{"compound": "Sr3YAl8", "space_group": "R3m", "method": "DFT-r2SCAN", "R(450 nm) [%]": 58, "R(550 nm) [%]": 56, "R(633 nm) [%]": 57, "R(650 nm) [%]": 57}
{"compound": "tetragonal ordered ZrTiSb₀.₅As₀.₅", "space_group": "I4mm, No. 107", "method": "DFT-r2SCAN", "R(450 nm) [%]": 48, "R(550 nm) [%]": 50, "R(633 nm) [%]": 51, "R(650 nm) [%]": 52}
{"compound": "orthorhombic Ir₂PtZn₄", "space_group": "Cmmm, No. 65", "method": "DFT-r2SCAN", "R(450 nm) [%]": 45, "R(550 nm) [%]": 52, "R(633 nm) [%]": 55, "R(650 nm) [%]": 56}
{"compound": "cubic ScIrPdGa", "space_group": "F4̄3m, No. 216", "method": "DFT-r2SCAN", "R(450 nm) [%]": 39, "R(550 nm) [%]": 42, "R(633 nm) [%]": 43, "R(650 nm) [%]": 45}